First-principles data

formula; space group; case; functional; remark; result
laitakarite (Bi4Se3); R-3m; -4.5% uniaxial strain along [1-100], other dimensions held; rVV10; -; lowest optical phonon at the zone centre (negative if imaginary) 26.50 cm⁻¹
SrCmI₄; No. 15; -; r²SCAN+rVV10; -; "energy above hull 37 meV/atom; cohesive energy 3.63 eV/atom; density 6.27 g/cm³; net moment 0.00 μB per formula unit; formation energy with spin-orbit coupling -1.605 eV/atom"
hcp aluminum; -; -1.6% uniaxial strain along [0001]; HSE; doubtful; energy relative to the unstrained cell 1.765 meV/atom
Na₃Mg₂H₇; No. 139; -; r²SCAN; -; "electrons per atom (filled shells, H 1s) 1.7; band centre from the valence band top (filled shells, H 1s) -1.95 eV"
GdFe₂Ge₂; No. 139; -; r²SCAN; -; net moment 2.47 μB/atom
I4/mmm In(110) on Pm-3m LaZn(100); -; -; r²SCAN+rVV10; -; "work of separation 1.96 J/m²; shortest distance across 2.84 Å; contact potential 0.05 eV"
K2NiF4-type barium orthostannate; -; N_O defect, site 4c at 0 0.5 0; r²SCAN with HSE06 band edges; -; "zero phonon line (hole capture at charge -1) 2.30 eV; relaxation energy (hole capture at charge -1) 0.84 eV; mean phonon energy (hole capture at charge -1) 45 meV; lower bound on the Huang Rhys factor (hole capture at charge -1) 18.5; classical barrier to nonradiative capture (hole capture at charge -1) 0.64 eV; emission peak if radiative (hole capture at charge -1) 1.46 eV"
Mg₂PtSi; No. 194; -; PBEsol + SOC; -; "plasma energy (a) 5.1 eV; plasma energy (c) 2.0 eV"